compound; space group; case; theory; (2−/−) thermodynamic transition level above the valence band edge [eV]; (2−/−) thermodynamic transition level below the conduction band edge [eV]
hafnium silicate (HfSiO₄); I4₁/amd; defect pair of N incorporated on the O sublattice and Al incorporated on the Si sublattice; DFT-HSE06; 3.37; 3.87